First-principles data

tetragonal Rh3Zn5 (space group #139) by r²SCAN -> volume of the unit cell 213.9 Å³, number of atoms in the cell 16, volume per atom 13.37 Å³
orthorhombic RbAlF4 (rubidium tetrafluoroaluminate) (space group #59) by r²SCAN -> cell volume (24 atoms) 326.0 Å³
monoclinic HfO2 (hafnium oxide) (space group #12) by MACE-MPA-0 (machine-learned potential) -> conventional cell volume (24 atoms) 354.7 Å³
rhombohedral K2SrBe2F8 (space group #166) by r²SCAN -> unit cell volume (hexagonal axes, 39 atoms) 510.1 Å³, volume per atom 13.08 Å³
rock-salt tin monosulfide (space group #225) by LDA -> unit-cell volume (Z = 4) 184.7 Å³
SiGeO4 (space group Cmmm) by GGA-PBEsol -> conventional cell volume 104.5 Å³, number of formula units Z 2, volume per atom 8.707 Å³
HfFeGa5 (space group P4/mmm) by r²SCAN -> unit cell volume 110.0 Å³, number of atoms in the cell 7
monoclinic LiCaNp2O8 (space group #12) by r²SCAN -> unit cell volume 329.0 Å³, number of formula units Z 2
Ba2BiScO5 (space group I4mm) by r²SCAN -> cell volume V (18 atoms) 302.8 Å³
C5Si (space group P3m1) by GFN1-xTB (tight binding) -> cell volume V (6 atoms) 43.64 Å³
alpha-germanium selenide (space group #62) by optB86b-vdW -> volume of the unit cell 189.4 Å³, number of formula units Z 4, volume per atom 23.67 Å³
W (space group Im-3m) by r2SCAN+rVV10 -> unit cell volume 31.57 Å³, number of atoms in the cell 2
Cu2ZnHfS4 (space group P-42m) by GGA-PBEsol -> unit cell volume (Z = 1) 153.8 Å³
orthorhombic Bi2WO6 (bismuth tungstate) (space group #29) by BLYP -> unit-cell volume 560.9 Å³, number of atoms in the cell 36
tetragonal ZrNbO4 (space group #123) by MACE-MPA-0 (machine-learned potential) -> volume of the unit cell (6 atoms) 65.94 Å³, volume per atom 10.99 Å³
orthorhombic BaAg2Nb2O7 (space group #44) by r²SCAN -> cell volume (24 atoms) 346.8 Å³
monoclinic barium bismuthate (space group #12) by r²SCAN -> volume of the conventional unit cell 331.4 Å³, number of formula units Z 4
rhombohedral Nb4Te3 (space group #166) by GGA-PBEsol -> cell volume (hexagonal axes) 429.8 Å³, number of atoms in the cell 21
tetragonal TiNb4Mo5 (space group #123) by GAM -> unit-cell volume (10 atoms) 166.9 Å³
trigonal Na3AuF4 (space group #164) by HSE -> unit cell volume (8 atoms) 112.6 Å³
MgYCu2Ga2 (space group P-3m1) by PET-OMat-S (machine-learned potential) -> cell volume V (Z = 1) 106.3 Å³, volume per atom 17.72 Å³
tetragonal ScPtPdZn (space group #119) by PET-OMat-S (machine-learned potential) -> cell volume 128.6 Å³, number of atoms in the cell 8, volume per atom 16.08 Å³
orthorhombic Na2AuSb (space group #63) by HSEsol -> cell volume V (Z = 4) 405.8 Å³
PbSnHf2O6 (space group P4/mmm) by GGA-PBEsol -> unit cell volume 139.1 Å³, number of atoms in the cell 10